DFT results

| Formula | Space group | System | Functional | Result |
|---|---|---|---|---|
| Ba<sub>2</sub>Ti<sub>3</sub>O<sub>8</sub> | #12 | electron carriers | r2SCAN + spin-orbit coupling | thermoelectric power at 900 K and a carrier density of 1e+18 cm⁻³ -812 μV/K; thermoelectric power at 900 K and a carrier density of 1e+19 cm⁻³ -613 μV/K; thermoelectric power at 900 K and a carrier density of 1e+20 cm⁻³ -415 μV/K; thermoelectric power at 900 K and a carrier density of 1e+21 cm⁻³ -218 μV/K |
| Au2NiAl | P4mm | - | DFT (r2SCAN) | PDOS(E<sub>F</sub>) of gold 5d orbitals per eV per atom of Au 0.080; PDOS(E<sub>F</sub>) of nickel 3d orbitals per eV per atom of Ni 0.51; PDOS(E<sub>F</sub>) of aluminum 3p orbitals per eV per atom of Al 0.24 |